r2SCAN gives Cs2(N3)Cl in P4/mmm (window: 50 400) a Raman shift of the strongest line from 50 to 400 cm⁻¹ of 93 cm⁻¹, a Raman efficiency of the most intense line between 50 and 400 cm⁻¹ of 822.6 10⁻⁹ per cm and steradian, a Raman efficiency summed over all non-longitudinal modes between 50 and 400 cm⁻¹ of 823.1 10⁻⁹ per cm and steradian, an area of the strongest Raman peak at 50–400 cm⁻¹ normalized to the total area above 50 cm⁻¹ (LO phonons omitted) of 96 % and a maximum phonon frequency ω_max at the Gamma point (no NAC) of 2146 cm⁻¹.